First-principles data

| Crystal | Symmetry | System | Method | Result |
|---|---|---|---|---|
| Mg2CdZnS4 | #121 | (102) slab, outermost layer Mg2CdZnS4, subsurface Mg2CdZnS4 | r²SCAN | S surface-atom displacement along the outward normal, referenced to the slab center 0.11 angstrom; Mg surface-atom displacement along the outward normal, referenced to the slab center -0.37 angstrom; Cd surface-atom displacement along the outward normal, referenced to the slab center -0.40 angstrom; Zn surface-atom displacement along the outward normal, referenced to the slab center -0.46 angstrom |
| LaPtAl | #62 | (001) slab, outermost layer Al, subsurface Pt | r²SCAN | Al surface-atom displacement along the outward normal, referenced to the slab center -0.14 angstrom |
| MgScRhO4 | #74 | (110) slab, outermost layer a half layer of Mg, subsurface 2 O | r²SCAN | Mg surface-atom displacement along the outward normal, referenced to the slab center -0.96 angstrom |
| Sn3Ge | #115 | (100) slab, outermost layer a half layer of SnGe, subsurface 2 Sn | r²SCAN | Sn surface-atom displacement along the outward normal, referenced to the slab center -0.73 angstrom; Ge surface-atom displacement along the outward normal, referenced to the slab center 0.10 angstrom |